DFT results

Q: What does r2SCAN + SOC give for n-type conduction in Ca2Ge7O16 (P-4b2)?
A: The absolute Seebeck coefficient S(T = 900 K) at doping level N = 1e+18 cm⁻³ is -516 μV/K, the absolute Seebeck coefficient S(T = 900 K) at doping level N = 1e+19 cm⁻³ is -320 μV/K and the absolute Seebeck coefficient S(T = 900 K) at doping level N = 1e+20 cm⁻³ is -143 μV/K.

Task: estimate the r2SCAN + SOC result for n-type conduction in YO(NO3) (Pcca) (remark: The electrons are so heavy that they may hop rather than move in bands, which the calculation assumes).
Answer: absolute Seebeck coefficient S(T = 900 K) at doping level N = 1e+18 cm⁻³ -853 μV/K, absolute Seebeck coefficient S(T = 900 K) at doping level N = 1e+19 cm⁻³ -654 μV/K, absolute Seebeck coefficient S(T = 900 K) at doping level N = 1e+20 cm⁻³ -456 μV/K and absolute Seebeck coefficient S(T = 900 K) at doping level N = 1e+21 cm⁻³ -256 μV/K

Q: What does HSE06 + SOC give for electrons in Cs3(NH3)4F3 (I-43d)?
A: The absolute Seebeck coefficient S(T = 900 K) at doping level N = 1e+18 cm⁻³ is -531 μV/K, the absolute Seebeck coefficient S(T = 900 K) at doping level N = 1e+19 cm⁻³ is -334 μV/K and the absolute Seebeck coefficient S(T = 900 K) at doping level N = 1e+20 cm⁻³ is -153 μV/K.

Q: What does r2SCAN + SOC give for n-type conduction in orthorhombic antiperovskite Ca3GeO (Pnma) (remark: The undoped crystal's own electrons and holes change the coefficient by 10 μV/K or more up to 10¹⁸ per cm³ at 600 K and up to 10¹⁹ at 900 K, and the second set's often at heavier doping and lower temperature too. Those values hang on the gap, and on giving electrons and holes the same relaxation time. r2SCAN usually makes a gap too narrow. HSE06 gives these bands a gap of 0.65 eV)?
A: The absolute Seebeck coefficient S(T = 900 K) at doping level N = 1e+18 cm⁻³ is -25 μV/K, the absolute Seebeck coefficient S(T = 900 K) at doping level N = 1e+19 cm⁻³ is -258 μV/K, the absolute Seebeck coefficient S(T = 900 K) at doping level N = 1e+20 cm⁻³ is -166 μV/K and the absolute Seebeck coefficient S(T = 900 K) at doping level N = 1e+21 cm⁻³ is -62 μV/K.

Q: What does r2SCAN + SOC give for n-type conduction in LaTe3 (Cmcm) (remark: The undoped crystal's own electrons and holes change the coefficient by 10 μV/K or more up to 10²¹ per cm³ at 300 K, up to 10²¹ at 600 K and up to 10²¹ at 900 K, and the second set's often at heavier doping and lower temperature too. Those values hang on the overlap, and on giving electrons and holes the same relaxation time. r2SCAN can close a real gap. HSE06 gives these bands no gap)?
A: The absolute Seebeck coefficient S(T = 900 K) at doping level N = 1e+21 cm⁻³ is -4 μV/K.

Task: estimate the HSE06 + SOC result for electrons in Ca3(BO3)As (P63/mmc).
Answer: absolute Seebeck coefficient S(T = 900 K) at doping level N = 1e+18 cm⁻³ -572 μV/K, absolute Seebeck coefficient S(T = 900 K) at doping level N = 1e+19 cm⁻³ -380 μV/K, absolute Seebeck coefficient S(T = 900 K) at doping level N = 1e+20 cm⁻³ -227 μV/K and absolute Seebeck coefficient S(T = 900 K) at doping level N = 1e+21 cm⁻³ -130 μV/K

Q: What does r2SCAN + SOC give for n-type conduction in BiInSeS2 (P21/m) (remark: The undoped crystal's own electrons and holes change the coefficient by 10 μV/K or more up to 10¹⁸ per cm³ at 900 K, and the second set's often at heavier doping and lower temperature too. Those values hang on the gap, and on giving electrons and holes the same relaxation time. r2SCAN usually makes a gap too narrow. HSE06 gives these bands a gap of 1.35 eV)?
A: The absolute Seebeck coefficient S(T = 900 K) at doping level N = 1e+18 cm⁻³ is -527 μV/K, the absolute Seebeck coefficient S(T = 900 K) at doping level N = 1e+19 cm⁻³ is -396 μV/K, the absolute Seebeck coefficient S(T = 900 K) at doping level N = 1e+20 cm⁻³ is -210 μV/K and the absolute Seebeck coefficient S(T = 900 K) at doping level N = 1e+21 cm⁻³ is -69 μV/K.

Task: estimate the r2SCAN + SOC result for holes in GaAlP2 (R3m).
Answer: absolute Seebeck coefficient S(T = 900 K) at doping level N = 1e+18 cm⁻³ 706 μV/K, absolute Seebeck coefficient S(T = 900 K) at doping level N = 1e+19 cm⁻³ 508 μV/K, absolute Seebeck coefficient S(T = 900 K) at doping level N = 1e+20 cm⁻³ 313 μV/K and absolute Seebeck coefficient S(T = 900 K) at doping level N = 1e+21 cm⁻³ 134 μV/K